Ni1 Pd1 Y4 (No. 15); r2SCAN meta-GGA; absorptive part of the interband relative permittivity at 0.5 eV: 79; absorptive part of the interband relative permittivity at 0.75 eV: 48; absorptive part of the interband relative permittivity at 1 eV: 35; absorptive part of the interband relative permittivity at 1.25 eV: 23; absorptive part of the interband relative permittivity at 1.5 eV: 17; absorptive part of the interband relative permittivity at 2 eV: 13
Mg1 Rb2 S4 Si1 (No. 121); BLYP (remark: without LO-TO splitting); maximum zone-center phonon frequency (no LO-TO splitting): 471 1/cm
Ge1 La4 S1 Se2 (No. 74); r²SCAN+rVV10; reflectance at 450 nm: 25 %; reflectance at 550 nm: 26 %; reflectance at 633 nm: 29 %; reflectance at 650 nm: 30 %
Al1 Ir2 Mg1 (No. 123); DFT (PBEsol); single-crystal elastic constant C13: 129.5 GPa; single-crystal elastic constant C33: 283.8 GPa; single-crystal elastic constant C44: 125.5 GPa; Poisson's ratio ν_H in the Hill approximation: 0.259; polycrystalline longitudinal sound velocity: 5.117 km/s; transverse wave speed c_T in a polycrystalline solid: 2.917 km/s
hexagonal La2O3, pair made of a H interstitial defect and the O vacancy; HSE06 hybrid DFT (remark: the atom fills the vacancy); metastable (+2/+1) charge transition level above the VBM: 1.29 eV; metastable (+2/+1) charge transition level below the CBM: 4.02 eV; metastable (+1/0) charge transition level above the VBM: 4.90 eV; metastable (+1/0) charge transition level below the CBM: 0.41 eV; metastable (0/−1) charge transition level above the VBM: 4.79 eV; metastable (0/−1) charge transition level below the CBM: 0.52 eV
C21H14BrClN2 (P-1), S on Cl's site; DD-RSH-CAM (remark: further charges may be stable); (0/−1) charge transition level above the VBM: 3.02 eV; (0/−1) charge transition level below the CBM: 2.35 eV
H6 Li1 Rb2 Rh1(11-20) slab (No. 164), 8.9 Å film; r²SCAN+D3(BJ); theoretical smallest valence-to-conduction band gap at the same k-point: 2.855 eV
amorphous N-W-Si (41 at.% W and 17 at.% Si, balance N); r2SCAN meta-GGA (remark: a learned potential made the glass); phonon heat capacity C_v(500 K) in the harmonic approximation: 0.257 J/(g K); phonon heat capacity C_v(600 K) in the harmonic approximation: 0.266 J/(g K)